Computed values

At the r²SCAN level, CuZnMnO4 (space group Imma) shows a unit cell volume (Z = 4) of 286.4 Å³.
At the r²SCAN-L level, tetragonal Au$_{2}$HfTi (space group P4mm) shows a cell volume (4 atoms) of 73.09 Å³ and a volume per atom of 18.27 Å³.